orthorhombic As2 Ba1 Ir1 (Cmcm) by r²SCAN → E_hull 46 meV atom⁻¹, E_coh 4.57 eV per atom, electronic DOS g(EF) 0.35 per eV per atom, bare linear specific-heat coefficient γb 3.28 mJ/(mol K²), crystallographic density Dx 8.66 g/cc, formation energy with SOC -0.834 eV per atom
orthorhombic Al2 Y3 Zn3 (Cmcm) by r²SCAN → E_hull 11 meV atom⁻¹, E_coh 3.47 eV per atom, electronic DOS g(EF) 0.63 per eV per atom, bare linear specific-heat coefficient γb 11.92 mJ/(mol K²), crystallographic density Dx 5.06 g/cc
hexagonal La1 Pt1 Sb1 (P63mc) by r²SCAN+rVV10 → E_hull 0.0 meV atom⁻¹, E_coh 5.71 eV per atom, electronic DOS g(EF) 0.20 per eV per atom, bare linear specific-heat coefficient γb 1.44 mJ/(mol K²), crystallographic density Dx 10.05 g/cc, formation energy with SOC -1.303 eV per atom
tetragonal Cu5 Hf1 Sc4 (P4/mmm) by r²SCAN → E_hull 18 meV atom⁻¹, E_coh 4.43 eV per atom, electronic DOS g(EF) 0.68 per eV per atom, bare linear specific-heat coefficient γb 16.0 mJ/(mol K²), crystallographic density Dx 6.63 g/cc, formation energy with SOC -0.234 eV per atom
Ba3Ce2UAs6 (C2/m) by r²SCAN+rVV10 → E_hull 1 meV atom⁻¹, E_coh 4.73 eV per atom, electronic DOS g(EF) 0.91 per eV per atom, bare linear specific-heat coefficient γb 25.7 mJ/(mol K²), crystallographic density Dx 6.23 g/cc, formation energy with SOC -1.445 eV per atom
La2Pd4Al3Ge (P-4m2) by r²SCAN → E_hull 52 meV atom⁻¹, E_coh 4.78 eV per atom, electronic DOS g(EF) 0.61 per eV per atom, bare linear specific-heat coefficient γb 14.3 mJ/(mol K²), crystallographic density Dx 7.24 g/cc
monoclinic Ga1 Ir1 O4 (P21/c) by r²SCAN → E_hull 0.0 meV atom⁻¹, E_coh 4.90 eV per atom, electronic DOS g(EF) 0.09 per eV per atom, bare linear specific-heat coefficient γb 1.20 mJ/(mol K²), crystallographic density Dx 8.72 g/cc, formation energy with SOC -1.368 eV per atom
rhombohedral ordered Hf0.5Zr0.5Ge (R-3m) by r²SCAN → E_hull 27 meV atom⁻¹, E_coh 5.72 eV per atom, electronic DOS g(EF) 0.21 per eV per atom, bare linear specific-heat coefficient γb 0.98 mJ/(mol K²), crystallographic density Dx 8.54 g/cc, formation energy with SOC -0.772 eV per atom
tetragonal As1 Au1 Pd5 (P4/mmm) by r²SCAN → E_hull 0.0 meV atom⁻¹, E_coh 4.09 eV per atom, electronic DOS g(EF) 0.44 per eV per atom, bare linear specific-heat coefficient γb 7.21 mJ/(mol K²), crystallographic density Dx 11.95 g/cc, formation energy with SOC -0.264 eV per atom
orthorhombic Ge2 Mg2 Ni3 (Pmma) by r²SCAN → E_hull 36 meV atom⁻¹, E_coh 3.92 eV per atom, electronic DOS g(EF) 0.41 per eV per atom, bare linear specific-heat coefficient γb 6.72 mJ/(mol K²), crystallographic density Dx 5.93 g/cc
trigonal Ag3 Mg1 Sc2 (P-3m1) by r²SCAN → E_hull 4 meV atom⁻¹, E_coh 3.32 eV per atom, electronic DOS g(EF) 0.63 per eV per atom, bare linear specific-heat coefficient γb 8.88 mJ/(mol K²), crystallographic density Dx 6.29 g/cc
triclinic Au3 Cu4 Zn2 (P-1) by r²SCAN → E_hull 17 meV atom⁻¹, E_coh 3.31 eV per atom, electronic DOS g(EF) 0.27 per eV per atom, bare linear specific-heat coefficient γb 5.76 mJ/(mol K²), crystallographic density Dx 12.82 g/cc, formation energy with SOC -0.118 eV per atom
hexagonal In3 La3 Pt2 Zn1 (P-62m) by r²SCAN → E_hull 0.0 meV atom⁻¹, E_coh 4.47 eV per atom, electronic DOS g(EF) 0.38 per eV per atom, bare linear specific-heat coefficient γb 8.10 mJ/(mol K²), crystallographic density Dx 9.28 g/cc, formation energy with SOC -0.925 eV per atom
monoclinic Eu1 Ge2 O5 (C2/c) by r²SCAN → E_hull 20 meV atom⁻¹, E_coh 5.25 eV per atom, electronic DOS g(EF) 0.42 per eV per atom, bare linear specific-heat coefficient γb 8.00 mJ/(mol K²), crystallographic density Dx 6.46 g/cc
orthorhombic Al1 Mn1 Sc1 (Imma) by r²SCAN → E_hull 12 meV atom⁻¹, E_coh 4.01 eV per atom, electronic DOS g(EF) 0.76 per eV per atom, bare linear specific-heat coefficient γb 5.34 mJ/(mol K²), crystallographic density Dx 3.99 g/cc
monoclinic Al11 Ca1 Rh1 (C2/m) by r²SCAN → E_hull 54 meV atom⁻¹, E_coh 3.89 eV per atom, electronic DOS g(EF) 0.36 per eV per atom, bare linear specific-heat coefficient γb 10.9 mJ/(mol K²), crystallographic density Dx 3.32 g/cc
TiNi14Al (P4/mmm) by r²SCAN → E_hull 40 meV atom⁻¹, E_coh 4.78 eV per atom, electronic DOS g(EF) 1.08 per eV per atom, bare linear specific-heat coefficient γb 40.8 mJ/(mol K²), crystallographic density Dx 8.56 g/cc
tetragonal Ba2 Ge4 In3 Mg1 (P-4m2) by r²SCAN → E_hull 54 meV atom⁻¹, E_coh 3.28 eV per atom, electronic DOS g(EF) 0.26 per eV per atom, bare linear specific-heat coefficient γb 6.0 mJ/(mol K²), crystallographic density Dx 5.84 g/cc
tetragonal Bi1 La4 Sn2 (I-42d) by r²SCAN → E_hull 3 meV atom⁻¹, E_coh 4.50 eV per atom, electronic DOS g(EF) 0.81 per eV per atom, bare linear specific-heat coefficient γb 13.37 mJ/(mol K²), crystallographic density Dx 6.94 g/cc, formation energy with SOC -0.995 eV per atom
tetragonal In2 Ni3 Pd1 Zr2 (P-4m2) by r²SCAN → E_hull 29 meV atom⁻¹, E_coh 4.78 eV per atom, electronic DOS g(EF) 0.75 per eV per atom, bare linear specific-heat coefficient γb 14.16 mJ/(mol K²), crystallographic density Dx 8.98 g/cc
Mg4Ag3 (I4/mmm) by r²SCAN → E_hull 2 meV atom⁻¹, E_coh 2.39 eV per atom, electronic DOS g(EF) 0.27 per eV per atom, bare linear specific-heat coefficient γb 4.41 mJ/(mol K²), crystallographic density Dx 5.36 g/cc
tetragonal Cr1 Ge3 Ti4 (I4/mcm) by r²SCAN → E_hull 21 meV atom⁻¹, E_coh 4.86 eV per atom, electronic DOS g(EF) 0.56 per eV per atom, bare linear specific-heat coefficient γb 10.56 mJ/(mol K²), crystallographic density Dx 6.23 g/cc
tetragonal Ca1 Ga2 Pd1 Pt1 (P4/nmm) by r²SCAN → E_hull 0.0 meV atom⁻¹, E_coh 4.39 eV per atom, electronic DOS g(EF) 0.53 per eV per atom, bare linear specific-heat coefficient γb 6.25 mJ/(mol K²), crystallographic density Dx 8.54 g/cc, formation energy with SOC -0.875 eV per atom
orthorhombic Te5 Y1 (Cmcm) by r²SCAN+rVV10 → E_hull 102 meV atom⁻¹, E_coh 3.43 eV per atom, electronic DOS g(EF) 0.28 per eV per atom, bare linear specific-heat coefficient γb 3.90 mJ/(mol K²), crystallographic density Dx 5.60 g/cc, formation energy with SOC -0.619 eV per atom
CuNi2S4 (Cmmm) by r²SCAN → E_hull 21 meV atom⁻¹, E_coh 3.98 eV per atom, electronic DOS g(EF) 0.27 per eV per atom, bare linear specific-heat coefficient γb 4.48 mJ/(mol K²), crystallographic density Dx 4.71 g/cc [measured: CuNi2S4 (fletcherite, Fd-3m): density 4.76 g/cm³]
Y3RuIn5 (P-62m) by r²SCAN → E_hull 0.0 meV atom⁻¹, E_coh 3.98 eV per atom, electronic DOS g(EF) 0.50 per eV per atom, bare linear specific-heat coefficient γb 10.62 mJ/(mol K²), crystallographic density Dx 7.22 g/cc
orthorhombic B4 Pu1 Ru1 (Cmmm) by r²SCAN → E_hull 0.0 meV atom⁻¹, E_coh 6.33 eV per atom, electronic DOS g(EF) 0.34 per eV per atom, bare linear specific-heat coefficient γb 4.80 mJ/(mol K²), crystallographic density Dx 10.48 g/cc, formation energy with SOC -0.627 eV per atom
monoclinic Ca2 Ce1 N4 Nb1 (P2/m) by r²SCAN → E_hull 71 meV atom⁻¹, E_coh 5.63 eV per atom, electronic DOS g(EF) 0.41 per eV per atom, bare linear specific-heat coefficient γb 7.68 mJ/(mol K²), crystallographic density Dx 5.57 g/cc
monoclinic Cs1 F9 Ti3 (C2/m) by r²SCAN+U → E_hull 4 meV atom⁻¹, electronic DOS g(EF) 0.23 per eV per atom, bare linear specific-heat coefficient γb 7.2 mJ/(mol K²), crystallographic density Dx 3.65 g/cc
monoclinic As1 Co1 Sn1 (P21/c) by r²SCAN → E_hull 66 meV atom⁻¹, E_coh 3.69 eV per atom, electronic DOS g(EF) 0.45 per eV per atom, bare linear specific-heat coefficient γb 3.18 mJ/(mol K²), crystallographic density Dx 7.82 g/cc, formation energy with SOC -0.072 eV per atom
orthorhombic Cu1 Fe1 Pt2 (Pmmm) by r²SCAN → E_hull 16 meV atom⁻¹, E_coh 5.29 eV per atom, electronic DOS g(EF) 0.46 per eV per atom, bare linear specific-heat coefficient γb 4.36 mJ/(mol K²), crystallographic density Dx 15.45 g/cc, formation energy with SOC -0.293 eV per atom [measured: Cu1 Fe1 Pt2 (tulameenite, P4/mmm): density 14.9 g/cm³]
monoclinic Cu3 Ni4 Zn2 (C2/m) by r²SCAN → E_hull 34 meV atom⁻¹, E_coh 3.77 eV per atom, electronic DOS g(EF) 0.48 per eV per atom, bare linear specific-heat coefficient γb 10.08 mJ/(mol K²), crystallographic density Dx 9.13 g/cc